1. Co1 Ge1 Rh4 Zn2 [P4/mmm, tetragonal]: r²SCAN crystal density 10.6 g cm⁻³